DFT results

LiAlF4 in P21/c was studied in r2SCAN shifted to the HSE06 gap, where its refractive index extrapolated to infinite wavelength equals 1.38, its ε∞ equals 1.91, its RI at 589 nm equals 1.39, its optical birefringence (λ → ∞) equals 0.008, its birefringence at a wavelength of 589 nm equals 0.008 and its V-number equals 150.

Within r2SCAN+D3(BJ), BaSrCd2O2S2 in P3m1 is found to have a formation energy of -1.95 eV atom⁻¹.